Calculated properties

## Ag2 Ge1 S2 Se2 Zn1 in Fmm2
PET-OMat-S (machine-learned potential) results
remark: without LO-TO splitting
top zone-centre optical mode: 321 cm⁻¹